Calculated properties

With HSE06, we obtain for In2GaAlN4 (Amm2) a computed largest energy gap near the Fermi level of 1.844 eV and a computed electronic gap between occupied and empty levels of 1.844 eV.
With r2SCAN+U, we obtain for NiPtIrO6 (P-31c) (at 300 K) a lattice thermal conductivity κL of an individual 100 nm crystallite along the a axis of 11 W/(m K), a κL ∥ b (within one 100 nm grain) of 11 W/(m K) and a κL ∥ c (within one 100 nm grain) of 5.4 W/(m K).